Q: What does TPSS give for AcN in P63mc?
A: The volume of the conventional unit cell (Z = 2) is 99.83 Å³.

Task: estimate the MACE-MPA-0 (machine-learned potential) result for BaZrPbO5 in C2/c.
Answer: volume of the conventional unit cell (32 atoms) 556.2 Å³

Task: estimate the PBEsol result for In5NP4 in I-4.
Answer: volume of the conventional unit cell 460.0 Å³ and number of formula units Z 2

Q: What does PBE give for PbCd6S7 in R3m?
A: The volume of the conventional unit cell (hexagonal axes, Z = 3) is 1149 Å³.

Q: What does r2SCAN give for Sc2SeS2 in Immm?
A: The volume of the conventional unit cell (10 atoms) is 228.3 Å³.

Task: estimate the r2SCAN result for Cr(BF4)F in C2/c.
Answer: volume of the conventional unit cell (Z = 4) 383.6 Å³ and volume per atom 13.70 Å³

Q: What does optB88-vdW give for β-CoGa?
A: The volume of the conventional unit cell (2 atoms) is 24.19 Å³.

Task: estimate the MACE-MPA-0 (machine-learned potential) result for IrNi2Au in Pmmm.
Answer: volume of the conventional unit cell (4 atoms) 54.46 Å³ and volume per atom 13.61 Å³

Task: estimate the PBEsol result for PdSe2 in Pa-3.
Answer: volume of the conventional unit cell (12 atoms) 232.7 Å³

Q: What does r2SCAN give for VAu5 in Cmmm?
A: The volume of the conventional unit cell is 206.6 Å³, the number of formula units Z is 2 and the volume per atom is 17.22 Å³.

Task: estimate the PBEsol result for ZrPo in P63/mmc.
Answer: volume of the conventional unit cell (4 atoms) 101.7 Å³

Q: What does PBE give for TaRu3C in Pm-3m?
A: The volume of the conventional unit cell (Z = 1) is 66.25 Å³.

Q: What does GFN1-xTB (tight binding) give for WMoS2Se2 in P-6m2 (remark: doubtful: it relaxed to a cell whose proportions differ from the given one's by over 8%)?
A: The volume of the conventional unit cell is 109.0 Å³ and the number of formula units Z is 1.

Q: What does PET-OMAD-S+D3(BJ) (machine-learned potential) give for CsKCa2As2 in P4mm?
A: The volume of the conventional unit cell is 193.5 Å³ and the number of atoms in the cell is 6.

Task: estimate the PET-MAD-S 1.6 (machine-learned potential) result for BaPbGa2Al2Se8 in P422.
Answer: volume of the conventional unit cell (14 atoms) 391.6 Å³

Task: estimate the HSE06 result for NaGaIn2I6 in R-3.
Answer: volume of the conventional unit cell (hexagonal axes, 30 atoms) 1210 Å³

Q: What does PBE give for In3Sb2As in P3m1?
A: The volume of the conventional unit cell is 205.1 Å³ and the number of atoms in the cell is 6.

Q: What does PBEsol give for Ga3AlAs2N2 in P3m1?
A: The volume of the conventional unit cell is 132.8 Å³ and the number of formula units Z is 1.

Q: What does PBEsol give for Ag6ZnGa in Fm-3m?
A: The volume of the conventional unit cell (32 atoms) is 518.1 Å³.

Q: What does PBEsol give for ordered W0.5Mo0.5Ni3 in P-6m2?
A: The volume of the conventional unit cell (8 atoms) is 92.14 Å³.

Task: estimate the PBE result for NaO2 in Pnnm.
Answer: volume of the conventional unit cell (6 atoms) 83.64 Å³

Q: What does r2SCAN give for Y2BiO2 in I4/mmm?
A: The volume of the conventional unit cell is 201.9 Å³ and the number of formula units Z is 2.

Task: estimate the PBEsol result for MnFe2Co3Ni6 in Pmm2.
Answer: volume of the conventional unit cell 127.4 Å³ and number of formula units Z 1

Task: estimate the r2SCAN+rVV10 result for Au2SnO4 in I-4m2.
Answer: volume of the conventional unit cell 232.5 Å³ and number of atoms in the cell 14

Q: What does PET-OMAD-S (machine-learned potential) give for Na2HfMoO6 in R3?
A: The volume of the conventional unit cell (hexagonal axes) is 358.6 Å³ and the number of atoms in the cell is 30.

Q: What does HSE06+D3 give for LaGaSe2 in Cmcm?
A: The volume of the conventional unit cell (16 atoms) is 421.3 Å³.

Q: What does r2SCAN+rVV10 give for ZnB2O4 in C2?
A: The volume of the conventional unit cell (Z = 2) is 133.7 Å³.

Q: What does r2SCAN+rVV10 give for Al5BN6 in P-62m?
A: The volume of the conventional unit cell (Z = 1) is 141.5 Å³.

Task: estimate the r2SCAN result for Sc7Ta8N16 in P-3m1.
Answer: volume of the conventional unit cell 341.0 Å³, number of atoms in the cell 31 and volume per atom 11.00 Å³

Q: What does PBEsol give for ordered GaAs0.25Sb0.75 in Amm2?
A: The volume of the conventional unit cell (16 atoms) is 432.8 Å³.

Task: estimate the Stillinger-Weber (force field) result for CdZn2HgSe3Te in Cc.
Answer: volume of the conventional unit cell 853.2 Å³ and number of formula units Z 4

Q: What does PBEsol give for In2AlP3 in P-3m1?
A: The volume of the conventional unit cell (6 atoms) is 113.1 Å³.